Compound & Symmetry & Theory & Cell volume (38 atoms) [Å³] & Volume per atom [Å³] \\
\hline
cubic Ga$_{6}$SnSr$_{12}$ & Im$\bar{3}$ & r²SCAN & 1391 & 36.61 \\